1. CrB-type YSi: r2SCAN unit cell volume 173.8 Å³, number of atoms in the cell 8
2. cubic AlF3: vdW-DF-cx unit cell volume (Z = 1) 48.03 Å³
3. Mg2Al3Ge4 (space group P-3m1, no. 164): r2SCAN unit cell volume 171.5 Å³, number of atoms in the cell 9
4. ordered Rb0.5K0.5Na2P (space group P4/mmm, no. 123): r2SCAN unit cell volume 190.3 Å³, number of atoms in the cell 8
5. half-Heusler NbCoSb (space group F-43m, no. 216): LDA unit cell volume (Z = 4) 200.0 Å³
6. BiMnO3 (space group R3, no. 146): r2SCAN+U unit cell volume (hexagonal axes, 30 atoms) 372.9 Å³, volume per atom 12.43 Å³
7. LaOsSi3 (space group I4mm, no. 107): r2SCAN unit cell volume 183.6 Å³, number of atoms in the cell 10, volume per atom 18.36 Å³
8. ordered TaNiGe0.5Si0.5 (space group Pmc21, no. 26): MACE-MPA-0 (machine-learned potential) unit cell volume 165.8 Å³, number of atoms in the cell 12
9. Sr2MnTiO6 (space group Fm-3m, no. 225): r2SCAN+U unit cell volume 456.4 Å³, number of atoms in the cell 40
10. HfZrS4 (space group Cmmm, no. 65): PET-OMAD-S (machine-learned potential) unit cell volume 267.5 Å³, number of formula units Z 2, volume per atom 22.30 Å³
11. CrCoPd6 (space group P4/mmm, no. 123): PET-OMat-S (machine-learned potential) (remark: not the ground state) unit cell volume (8 atoms) 116.3 Å³, volume per atom 14.53 Å³
12. TiRuPtCu (space group Pmmm, no. 47): PBEsol unit cell volume (Z = 1) 54.25 Å³
13. SiI3At (space group Pmn21): PET-MAD-S 1.6+D3(BJ) (machine-learned potential) unit cell volume 432.6 Å³, number of formula units Z 2
14. δ-Ni2Si: r2SCAN unit cell volume 127.8 Å³, number of formula units Z 4, volume per atom 10.65 Å³
15. RuAg6Ir2 (space group Immm, no. 71): PBEsol unit cell volume (18 atoms) 281.7 Å³
16. Ga5AlSb3As3 (space group P3m1, no. 156): LDA unit cell volume 301.3 Å³, number of atoms in the cell 12
17. rhombohedral BN: rev-vdW-DF2 unit cell volume (hexagonal axes) 53.41 Å³, number of atoms in the cell 6
18. BaSr2SnO (space group P4/mmm, no. 123): r2SCAN unit cell volume (Z = 1) 146.2 Å³, volume per atom 29.24 Å³
19. C20H8F6O6 (space group P-1): r2SCAN+rVV10 unit cell volume (Z = 1) 429.6 Å³
20. AuCuI2 (space group P3m1, no. 156): PET-OMat-S+D3(BJ) (machine-learned potential) unit cell volume (Z = 1) 118.0 Å³
21. Cu2TiO4 (space group C2/m, no. 12): r2SCAN+U unit cell volume (14 atoms) 153.2 Å³
22. CrSi (space group P213): B3LYP unit cell volume 104.0 Å³, number of atoms in the cell 8
23. SrB2C2 (space group I4/mcm, no. 140): PBEsol unit cell volume 232.0 Å³, number of atoms in the cell 20
24. YHf2N3 (space group P-3m1): mBEEF unit cell volume 73.22 Å³, number of atoms in the cell 6
25. NiAs-type MoN: LDA unit cell volume (Z = 2) 39.15 Å³
26. Cs2NaCaF5 (space group Pmmm): r2SCAN unit cell volume (9 atoms) 178.5 Å³
27. NdMg3Pt3In3 (space group P-6m2, no. 187): r2SCAN unit cell volume 209.7 Å³, number of atoms in the cell 10
28. TaPt8 (space group I4/mmm): r2SCAN-L unit cell volume (Z = 2) 284.2 Å³
29. In2Sc5N7 (space group I-4m2): PBEsol unit cell volume 408.2 Å³, number of formula units Z 2
30. InGaSe2 (space group P3m1, no. 156): PET-OMat-S+D3(BJ) (machine-learned potential) unit cell volume 214.5 Å³, number of formula units Z 2, volume per atom 26.81 Å³
31. Hf2Zr4Ru5Pt2 (space group I4/mmm, no. 139): r2SCAN unit cell volume 449.5 Å³, number of atoms in the cell 26, volume per atom 17.29 Å³
32. S (space group R-3): PET-OMAD-S+D3(BJ) (machine-learned potential) unit cell volume (hexagonal axes) 359.7 Å³, number of atoms in the cell 18